Calculated properties

With rev-vdW-DF2, we obtain for BS (space group P-3m1) (remark: doubtful: two programs disagree under rev-vdW-DF2) a lattice thermal conductivity along the c axis at 300 K of 6.592 W/(m K). Calculations on InS (space group P-6m2) with rVV10 (remark: doubtful) yield a lattice thermal conductivity along the c axis at 300 K of 1.733 W/(m K).